Calculated properties

PET-OMat-S (machine-learned potential) predicts that tetragonal beryllium monoxide (space group P4₂/mnm) has a unit-cell volume of 58.66 Å³ and a number of atoms in the cell of 8.

optB88-vdW gives AgPtCuAl (space group Pmmm) a unit-cell volume (4 atoms) of 60.10 Å³ and a volume per atom of 15.02 Å³.

DFT (PBE) gives Ag11CuSn4 (space group Pmm2) a unit-cell volume of 304.7 Å³ and a number of atoms in the cell of 16.

r²SCAN+D3(BJ) predicts that NbOClBr2 (space group C2) has a unit-cell volume of 505.5 Å³ and a number of formula units Z of 4.

PBE+U predicts that orthorhombic NiCuNaO₂ (space group Pnma) has a unit-cell volume of 252.0 Å³ and a number of formula units Z of 4.

AM05 predicts that perovskite gadolinium scandium oxide has a unit-cell volume (Z = 4) of 247.0 Å³.

DFT (r2SCAN) gives tetragonal GaAu₆Cu (space group I4/mmm) a unit-cell volume of 263.7 Å³ and a number of atoms in the cell of 16.

PET-OMat-S (machine-learned potential) gives tetragonal Pt₅Ir₄ (space group I4/mmm) a unit-cell volume of 272.5 Å³ and a number of atoms in the cell of 18.

DFT (r2SCAN) gives cubic NiFe₃ (space group Fm-3m) a unit-cell volume (16 atoms) of 185.3 Å³.

PBE0 predicts that trigonal Mg₅HgS₃Se₃ (space group P3m1) has a unit-cell volume (12 atoms) of 299.1 Å³.

DFT (r2SCAN) predicts that tetragonal HfPuH₄ (space group P4/mmm) has a unit-cell volume (6 atoms) of 62.04 Å³.

DFT (PBEsol) gives tetragonal Al₄AuCuHf₆ (space group I4/mmm) a unit-cell volume of 430.9 Å³ and a number of formula units Z of 2.

r²SCAN+U gives Ca4ZnCoSi4O14 (space group P-4) a unit-cell volume of 305.8 Å³ and a number of formula units Z of 1.

DFT-LDA gives AlB2Sb3 (space group P-6m2) a unit-cell volume of 260.6 Å³ and a number of atoms in the cell of 12.

SevenNet-l3i5 (machine-learned potential) predicts that trigonal HgMn₅Se₃Te₃ (space group P3m1) has a unit-cell volume of 358.0 Å³ and a number of atoms in the cell of 12.

DFT (r2SCAN) gives monoclinic Ac₆AsS₅ (space group C2/m) a unit-cell volume (24 atoms) of 701.0 Å³.